monoclinic Zr$_3$Pd$_4$Sb$_4$ in Pm, monoclinic; r2SCAN; resistivity times mean free path along worst axis: 179 ×10⁻¹⁶ Ω m²
RhZnGe in P4/nmm; r2SCAN; resistivity times mean free path along worst axis: 21.2 ×10⁻¹⁶ Ω m²
tetragonal Co$_3$CuGa$_4$ in P4/mmm, tetragonal; r2SCAN; resistivity times mean free path along worst axis: 42.4 ×10⁻¹⁶ Ω m²
Ni6GaAl2 in P-3m1; r2SCAN; resistivity times mean free path along worst axis: 11.7 ×10⁻¹⁶ Ω m²